Calculated properties

Ni3Al5 [Cmmm] was studied in SevenNet-0 (machine-learned potential), where its cell volume V (16 atoms) equals 207.2 Å³.
Within rev-vdW-DF2, CdO3Sn2 [P4/nmm] is found to have a cell volume V of 229.2 Å³, a number of formula units Z of 2 and a volume per atom of 19.10 Å³.
Within GGA-PBE, N2NbTa [P-6m2] is found to have a cell volume V of 43.76 Å³ and a number of formula units Z of 1.
In12O28RuV3 [Cm] was studied in r²SCAN, where its cell volume V (Z = 2) equals 1060 Å³.
Se4SnTl2Zn [I-42m] was studied in HSE12, where its cell volume V equals 445.8 Å³ and its number of formula units Z equals 2.
Within r2SCAN+D3(BJ), MoO8WZr [P3m1] (remark: doubtful: two programs disagree under rVV10) is found to have a cell volume V (Z = 1) of 175.2 Å³.
Within HSE, LiBa4Bi3O12 [Im-3m] is found to have a cell volume V of 610.2 Å³ and a number of formula units Z of 2.
CaO6PPd [P312] was studied in PET-OMat-S (machine-learned potential), where its cell volume V equals 105.5 Å³ and its number of formula units Z equals 1.
Within r2SCAN+rVV10, BC4N4Rb [I41/a] is found to have a cell volume V of 707.2 Å³ and a number of atoms in the cell of 40.
Within rVV10, BrCl3Pb4Te2 [Cm] is found to have a cell volume V of 667.8 Å³, a number of formula units Z of 2 and a volume per atom of 33.39 Å³.
Within r2SCAN+U, Ac2MoO6Ti [P21/c] is found to have a cell volume V of 272.4 Å³ and a number of formula units Z of 2.
Ni2TiZn [Fm-3m] was studied in r²SCAN, where its cell volume V equals 196.3 Å³ and its number of atoms in the cell equals 16.
Within revTPSS, Mg3Si2 [P4/mbm] is found to have a cell volume V (Z = 2) of 190.3 Å³.
Within r2SCANh, Hg3S2Te [C2] is found to have a cell volume V of 342.4 Å³ and a number of formula units Z of 2.
Within GGA-PBEsol, AgBiSn [Cm] is found to have a cell volume V of 159.4 Å³ and a number of formula units Z of 2.
Within GGA-PBEsol, CoGe3Ni3Zr2 [Amm2] is found to have a cell volume V of 250.6 Å³ and a number of formula units Z of 2.
Cu5Ge [R32] was studied in r2SCAN+rVV10, where its cell volume V (hexagonal axes) equals 213.5 Å³ and its number of atoms in the cell equals 18.
K2TaNbO6 [P4/mmm] was studied in SevenNet-0 (machine-learned potential), where its cell volume V equals 132.3 Å³, its number of atoms in the cell equals 10 and its volume per atom equals 13.23 Å³.
GeSbSe4 [Pm] was studied in r2SCAN+rVV10, where its cell volume V equals 663.6 Å³ and its number of formula units Z equals 4.
AgCo2Sn4 [R-3m] was studied in DFT-LDA, where its cell volume V (hexagonal axes) equals 391.4 Å³, its number of formula units Z equals 3 and its volume per atom equals 18.64 Å³.
Ca2LaPdPt2Sn3 [Amm2] was studied in GGA-PBEsol, where its cell volume V equals 398.1 Å³ and its number of formula units Z equals 2.
Within r²SCAN, BaCeCuS4 [P21/m] is found to have a cell volume V (Z = 2) of 321.4 Å³.
Al2GaInSb4 [I-4] was studied in HISS, where its cell volume V (16 atoms) equals 481.2 Å³.
Within PET-OMAD-S (machine-learned potential), Al2Se4Zn [Fmm2] is found to have a cell volume V of 654.2 Å³ and a number of formula units Z of 4.